{"formula": "La(SO4)Cl", "sg": "P21/c", "case": "at T = 300 K", "xc": "r2SCAN", "CV [MJ/(m³ K)]": 1.88}
{"formula": "MnV4O12", "sg": "C2", "case": "at T = 300 K", "xc": "r²SCAN+U", "CV [MJ/(m³ K)]": 2.18}
{"formula": "ekanite (Ca2ThSi8O20)", "case": "at T = 300 K", "xc": "r2SCAN", "CV [MJ/(m³ K)]": 1.97}